Computed values

HSE06 gives Sr₄PBiO in I4mm a unit cell volume (Z = 2) of 411.9 Å³.
PBEsol predicts that CuAl2-type AgIn₂ has a unit cell volume (Z = 4) of 261.0 Å³.
GFN1-xTB (tight binding) gives Bi₅SbSe₆ in P3m1 a unit cell volume (Z = 1) of 319.8 Å³ and a volume per atom of 26.65 Å³.
MACE-MPA-0 (machine-learned potential) predicts that Ca2BiNbO6 in C2/m has a unit cell volume of 288.8 Å³, a number of atoms in the cell of 20 and a volume per atom of 14.44 Å³.
r2SCAN predicts that Sr2MnPt4Sb3 in P-4m2 has a unit cell volume (10 atoms) of 224.9 Å³.
r2SCAN predicts that Ac₃MnAlS₇ in P6₃ has a unit cell volume of 595.4 Å³, a number of formula units Z of 2 and a volume per atom of 24.81 Å³.
PBEsol gives Ag₄TeS₇ in P1 a unit cell volume of 256.9 Å³ and a number of formula units Z of 1.
PBEsol gives LaAuCdCu in F4̄3m a unit cell volume (Z = 4) of 336.2 Å³.